Simulation summary

Task: estimate the r²SCAN+rVV10 result for Cu2In2Te3I2 in C2, monoclinic.
Answer: conventional cell volume 578.5 Å³, number of atoms in the cell 18 and volume per atom 32.14 Å³

Task: estimate the PBEsol result for HfZr2TiO8 in I-4, tetragonal.
Answer: cell volume 260.6 Å³ and number of formula units Z 2

Q: What does PET-OMAD-S (machine-learned potential) give for Ti3VC2N2 in R-3m?
A: The cell volume (hexagonal axes, Z = 3) is 222.6 Å³ and the volume per atom is 9.276 Å³.

Q: What does r²SCAN+U give for PtWO4 in Pnma, orthorhombic?
A: The conventional cell volume is 419.3 Å³ and the number of atoms in the cell is 24.

Q: What does PBEsol give for PaAsTe in P4/nmm, tetragonal?
A: The conventional cell volume is 146.0 Å³ and the number of atoms in the cell is 6.

Task: estimate the GAM result for AgAuInBS4 in I-4, tetragonal.
Answer: cell volume 340.0 Å³ and number of formula units Z 2

Q: What does LDA give for In2SiF6 in Fm-3m, cubic?
A: The cell volume (36 atoms) is 532.9 Å³.

Q: What does EAM (force field) give for C16 Al2Cu?
A: The conventional cell volume is 189.0 Å³, the number of formula units Z is 4 and the volume per atom is 15.75 Å³.

Task: estimate the PBEsol result for ZrTaC in P21/m.
Answer: cell volume V (Z = 2) 89.73 Å³ and volume per atom 14.96 Å³

Task: estimate the PBEsol result for Ni3In in I4/mmm, tetragonal.
Answer: unit-cell volume 99.72 Å³, number of atoms in the cell 8 and volume per atom 12.47 Å³

Task: estimate the r²SCAN+rVV10 result for KAuBr2 in I4/mcm.
Answer: volume of the conventional unit cell (16 atoms) 492.2 Å³

Task: estimate the r²SCAN+rVV10 result for Np3Te4 in I-43d, cubic.
Answer: volume of the conventional unit cell 842.8 Å³ and number of atoms in the cell 28

Q: What does rev-vdW-DF2 give for MgCdSnO3 in P4mm, tetragonal?
A: The unit cell volume is 193.9 Å³ and the number of formula units Z is 2.

Q: What does r2SCAN give for YPaB8 in Cmmm, orthorhombic?
A: The conventional cell volume is 404.4 Å³, the number of atoms in the cell is 40 and the volume per atom is 10.11 Å³.

Q: What does SevenNet-0 (machine-learned potential) give for TiPtAu7 in Imm2, orthorhombic (remark: doubtful: it relaxed to a cell whose proportions differ from the given one's by over 8%)?
A: The unit cell volume (Z = 2) is 314.8 Å³.

Task: estimate the r2SCAN result for zincblende MgO.
Answer: conventional cell volume (Z = 4) 94.69 Å³

Q: What does r2SCAN give for VIn4 in Im-3m, cubic?
A: The unit cell volume (Z = 2) is 252.8 Å³.

Task: estimate the LAK result for AlB2-type YB2.
Answer: volume of the conventional unit cell (Z = 1) 36.96 Å³ and volume per atom 12.32 Å³

Task: estimate the r2SCAN result for SeO2 in Fdd2, orthorhombic.
Answer: volume of the conventional unit cell (Z = 8) 339.6 Å³

Task: estimate the PBEsol result for ZnTe in P63mc.
Answer: volume of the unit cell (Z = 6) 333.3 Å³

Task: estimate the r2SCAN result for CoNi in R-3m, rhombohedral.
Answer: unit-cell volume (hexagonal axes) 63.54 Å³, number of atoms in the cell 6 and volume per atom 10.59 Å³

Task: estimate the PET-OMAD-S (machine-learned potential) result for Rb3NaBr4 in Pm-3m, cubic.
Answer: cell volume 299.5 Å³ and number of formula units Z 1

Q: What does PBEsol give for Li8PtO6 in R-3, rhombohedral?
A: The unit-cell volume (hexagonal axes, 45 atoms) is 377.8 Å³.

Task: estimate the HSE06 result for TiNbCo5Pt in Pmm2, orthorhombic.
Answer: unit cell volume (Z = 1) 95.35 Å³